First-principles data

- Cs2GeF2Cl4 [I4/mmm]: HSE06+BSE Eb (lowest direct exciton) 1.759 eV, lowest bright exciton energy 3.495 eV, index of refraction at 589 nm (excitons included) 1.739
- HfIrAuIn [F-43m]: PBEsol direction-averaged ρλ 11.72 10⁻¹⁶ Ω m²
- Ca3MgPNI2 [Pm]: HSE06 calculated bandgap 2.47 eV
- YZnPO [P4/nmm]: r2SCAN E_hull 37 meV atom⁻¹, energy of cohesion 5.01 eV atom⁻¹, mass per unit volume 5.12 g/cm3
- MnPaF6 [R-3]: r²SCAN+U Mn spin moment magnitude (with SOC) 4.27 Bohr magnetons, Pa spin moment magnitude (with SOC) 0.77 Bohr magnetons, net spin moment with SOC 5.94 μB per formula unit
- KF [Fm-3m]: DD-RSH-CAM calculated minimum vertical band gap 12.50 eV [measured: band gap = 10.7 eV (rocksalt)]
- Cs4CaMg3F12 [R-3m], electrons: HSE06+SOC absolute Seebeck coefficient S(T = 600 K) at doping level N = 1e+18 cm⁻³ -480 uV/K, absolute Seebeck coefficient S(T = 600 K) at doping level N = 1e+19 cm⁻³ -285 uV/K, absolute Seebeck coefficient S(T = 600 K) at doping level N = 1e+20 cm⁻³ -115 uV/K
- CdInPS [R3m], (10-11) surface, ending in S over In and, on the other side, ending in Cd over P: r²SCAN+rVV10 mean specific surface energy 0.97 J m-2, mean direction-averaged surface stress (tensile positive) 0.0 N/m